Simulation summary

Calculations on hexagonal CaAuAs (P63/mmc) (temperature: 300) with r²SCAN yield a S (undoped, 300 K, both scattering models in agreement) of 10 uV/K.